DFT results

crystal & symmetry & case & theory & remark & Seebeck coefficient at 300 K and a carrier concentration of 1e+18 cm⁻³ [μV/K] & Seebeck coefficient at 300 K and a carrier concentration of 1e+19 cm⁻³ [μV/K] & Seebeck coefficient at 300 K and a carrier concentration of 1e+20 cm⁻³ [μV/K] & Seebeck coefficient at 300 K and a carrier concentration of 1e+21 cm⁻³ [μV/K] \\
\hline
pyrochlore La₂Ti₂O₇ & - & conduction-band electrons & r2SCAN + SOC & - & -569 & -372 & -193 & -103 \\
BaGaAsO & P63mc & holes & r2SCAN + SOC & - & 392 & 208 & 97 & 44 \\
RbBa4Sb3O & I4/mcm & holes & r2SCAN + SOC & The undoped crystal's own electrons and holes change the coefficient by 10 μV/K or more up to 10¹⁸ per cm³ at 900 K, and the second set's often at heavier doping and lower temperature too. Those values hang on the gap, and on giving electrons and holes the same relaxation time. r2SCAN usually makes a gap too narrow. HSE06 gives these bands a gap of 1.51 eV & 569 & 372 & 192 & 60 \\
SnS₂ & R3̄m, rhombohedral & holes & r2SCAN + SOC & - & 701 & 502 & 305 & 114 \\
Ba2(C3O3N3)(OCN) & P-1 & electrons & HSE06 + SOC & - & -610 & -412 & -220 & -56 \\
Li₈Pb₃ & R3̄m, rhombohedral & conduction-band electrons & r2SCAN + SOC & The undoped crystal's own electrons and holes change the coefficient by 10 μV/K or more up to 10²¹ per cm³ at 300 K, up to 10²¹ at 600 K and up to 10²¹ at 900 K, and the second set's often at heavier doping and lower temperature too. Those values, of which some even have their sign reversed, hang on the overlap, and on giving electrons and holes the same relaxation time. r2SCAN can close a real gap. HSE06 gives these bands no gap & 2 & 2 & 2 & 3 \\
BaSr2O3 & P-3m1 & electrons & r2SCAN + SOC & - & -526 & -329 & -148 & -38 \\
strontium fluorapatite (Sr₅(PO₄)₃F) & - & holes & HSE06 + SOC & The holes are so heavy that they may hop rather than move in bands, which the calculation assumes & 751 & 553 & 355 & 161 \\